First-principles data

compound	space group	case	functional	remark	result
Sn4AuPd	P4/mmm	-	DFT (r2SCAN)	-	interband ε2 (0.5 eV) 47; interband ε2 (0.75 eV) 43; interband ε2 (1 eV) 28; interband ε2 (1.25 eV) 31; interband ε2 (1.5 eV) 43; interband ε2 (2 eV) 17
LaRhIn4Si2	P4/mmm	-	DFT (r2SCAN)	-	bulk modulus 83 GPa
MgCuKS2	P2/c	-	r²SCAN shifted to the HSE06 gap	-	refractive index at 589 nm (nearly perpendicular to the bc plane) 2.06; refractive index at 589 nm (at 3° from c) 2.09; refractive index at 589 nm (along b) 2.12
CaLi2GeSe4	I-42m	-	DFT (r2SCAN)	-	hole mass (in the ab plane) 0.51 m_e; hole mass (along c) 1.4 m_e
Ca2LiNSe	P4/mmm	neutral point defect Li(Ca), 40-atom cell, μi = μi(pure element)	SevenNet-l3i5+D3(BJ) (machine-learned potential)	-	formation energy 1.15 eV
MnTl2F6	Fm-3m	-	hybrid DFT (HSE06)	-	sizes of the largest moments within atomic spheres (Mn) 2.52 μB
AgCu3Ti8	P4/mmm	-	DFT (r2SCAN)	-	field gradient Vzz (Ag) -4.84 ×10²¹ V/m²; field gradient's asymmetry (Ag) 0.00
Cu4Ti3	I4/mmm	(001) in-plane biaxial strain of -2%	EAM (force field)	doubtful: it relaxed to a cell whose proportions differ from the given one's by over 8%	lowest optical phonon at the zone centre (negative if imaginary) 96.44 cm⁻¹